First-principles data

rhombohedral Ca3Ni7Zn2 [R-3m] by DFT (r2SCAN) => superconducting critical temperature Tc at μ* = 0.10 0.00 K, superconducting critical temperature Tc at μ* = 0.16 0.00 K
cubic TiVBe4 [F-43m] by DFT (r2SCAN) => shear elastic modulus 129 GPa, elastic modulus 294 GPa
monoclinic SnO(SO4) [C2/c], (110) slab, outermost layer O, subsurface OS, from the bulk band edges by DFT (r2SCAN) => surface ionisation energy 9.86 eV
trigonal Cd2TeSe [P3m1] by HSE06 + spin-orbit coupling => thermoelectric power of the undoped crystal parallel to the a axis at 600 K -259 μV K⁻¹, thermoelectric power of the undoped crystal parallel to the a axis at 900 K -196 μV K⁻¹, undoped thermopower at 600 K with ∇T along c -707 μV K⁻¹, undoped thermopower at 900 K with ∇T along c -499 μV K⁻¹
orthorhombic Tl2MnF5·H2O (010) [Cmcm], outermost layer O, subsurface 2 H, 2 F, 2 Tl and Mn2F6 by r2SCAN+U+rVV10 => site-projected magnetic moment of the outermost Mn atoms 3.24 μB
monoclinic YPdCu [C2/m] by DFT (r2SCAN) => unscreened plasma frequency 4.26 eV, root-mean-square Fermi velocity 5.36 ×10⁵ m/s, resistivity–mean free path product (ρλ) 15.5 ×10⁻¹⁶ Ω m², lowest plasma frequency ωp 3.94 eV, plasma frequency along the direction where it is highest 4.72 eV, resistivity × MFP along the best axis 12.7 ×10⁻¹⁶ Ω m²
cubic NaK3TiS4 [P-43m], fixed NaAg3TiS4 cell by DFT (r2SCAN) => lowest zone-centre optic mode frequency (negative when imaginary) -160.5 1/cm, mean electronic dielectric constant ε∞ 3.919, directionally averaged long-wavelength refractive index 1.980, ne − no 0.000
tetragonal Ga4NP2As [I-42m], sheared by +3.6% between the [110] and [001] axes by DD-r2SCANH => computed minimum direct band gap 1.486 eV
hexagonal MnPdSi (0001) [P-62m], outermost layer Mn3Si, subsurface Pd3Si2 by DFT (r2SCAN) => work function φ 4.01 eV
Er on BAs(001) by DFT (r2SCAN) => interfacial energy -1.57 J m-2
triclinic C4H10O [P1] by r2SCAN+rVV10 => ⟨V_Bader⟩(C) 8.3 Å3, ⟨V_Bader⟩(H) 6.1 Å3, ⟨V_Bader⟩(O) 16.1 Å3
orthorhombic Cu2Mo(NH3)4(CN)8 [Fdd2] by r2SCAN+rVV10 => μ_Cu 0.68 μB
monoclinic Cs3RbCd2Ge2 [Pm] by DFT (r2SCAN) => electron density-of-states effective mass 0.55 m₀, Nc at 300 K 1e+19 per cm³, energy distance from the lowest conduction band to the next 0.34 eV, effective hole mass 1.5 m₀, hole DOS mass mdh 1.6 m₀, effective density of states for holes at T = 300 K 5.2e+19 per cm³
monoclinic GaAl3N4 [Cm], conduction-band electrons by HSE06 + spin-orbit coupling => thermopower S with 1e+18 carriers/cm³ at 300 K -332 μV K⁻¹, thermopower S with 1e+19 carriers/cm³ at 300 K -151 μV K⁻¹, thermopower S with 1e+20 carriers/cm³ at 300 K -41 μV K⁻¹
monoclinic C8H12O2S [P21] by r2SCAN+rVV10 => S 3p electron count per atom (filled states) 1.6, mean energy of the filled sulfur 3p states measured from the valence band edge -6.17 eV
tetragonal CsAgH3 [I4/mmm] by BEEF-vdW => lowest zone-centre optic mode frequency (negative when imaginary) 47.74 1/cm
Sr2BiSbO4BrCl [Pm], at 8 GPa by HSE06+BSE => lowest direct exciton binding energy 0.622 eV, E_opt (first bright exciton) 4.117 eV, RI at 589 nm (incl. excitons) 2.231
Cs5PTe [P4/mmm] by r2SCAN+rVV10 shifted to the HSE06 gap => long-wavelength index of refraction 2.33, electronic dielectric constant 5.41, refractive index at 589 nm 3.03, birefringence Δn at long wavelengths 0.003, Δn at 589 nm 0.310, direct optical absorption onset E_onset at 1 μm⁻¹ 1.45 eV
trigonal Sn6SiC [P3m1], +1.5% equibiaxial strain in (0001) by hybrid DFT (HSE06) => DOS near EF (about ±0.2 eV) 0.180 states/eV per atom, strain-induced change in total energy 4.214 meV/atom, direction-averaged in-plane stress σip (positive for tension) 1.562 GPa
rhombohedral RbHoS2 [R-3m] by r2SCAN+rVV10 and r2SCAN => wavenumber of the most intense infrared band 180 1/cm, highest infrared intensity among the vibrational modes 1078 km/mol, infrared intensity sum 1353 km/mol, frequency of the highest polar LO mode 298 1/cm
CH7F5N6O2S [P-1], at 3 GPa by r2SCAN+D3(BJ) => a-axis lattice constant 6.521 angstrom, lattice parameter b 7.198 angstrom, lattice parameter c 8.251 angstrom, mass per unit volume 2.369 g/cm^3, average nearest-neighbor distance ⟨dNN⟩ 1.230 angstrom, distance from oxygen to the closest atom in its first coordination shell 1.242 angstrom
Nb6Co7 mu phase by DFT (r2SCAN) => centroid of the Nb-projected phonon DOS 156 1/cm, centroid of the Co-projected phonon DOS 206 1/cm
cubic TiRuNiAl [F-43m] by PET-OMat-S (machine-learned potential) => lowest zone-centre optic mode frequency (negative when imaginary) 187.8 1/cm
Ni6Cu5Sb [P2/m] by DFT (r2SCAN) => optical reflectivity R at 450 nm 54 %, optical reflectivity R at 550 nm 59 %, optical reflectivity R at 633 nm 62 %, optical reflectivity R at 650 nm 63 %
CsP [P212121] by r2SCAN + spin-orbit coupling => Eg (r2SCAN+SOC) 1.12 eV
orthorhombic MgMnSnO4 [Imma] by hybrid DFT (HSE06) => computed minimum direct energy gap 1.65 eV, bandgap calculated with spin–orbit coupling (SOC) 1.65 eV
P213 RhSi(110) on Pa-3 PtAs2(110) by r2SCAN+rVV10 => shortest film–substrate distance 2.26 angstrom, interface dipole potential step ΔV 0.36 eV
CuRhO2 (10-14) on top of AlP (110) by r2SCAN+rVV10 => shortest film–substrate distance 1.74 angstrom
hexagonal Er5Si3C [P63/mcm] by DFT (r2SCAN) => interband contribution to ε2 at 3 eV 13, interband contribution to ε2 at 5 eV 8.0
orthorhombic Sr3PbO4 [Fmm2] by an optimally tuned hybrid (PBE-based, with a spin-orbit correction) => computed difference between the minimum direct gap and the fundamental gap with the optimally tuned hybrid functional 0.03 eV
orthorhombic Y3O4Br [Cmcm] by hybrid DFT (HSE06) => computed E_gap 5.78 eV
triclinic Sr2Te2S5 [P-1] by r2SCAN+rVV10 => average Bader charge of Sr 1.57 e, average Bader charge of Te 0.75 e, average Bader charge of S -0.93 e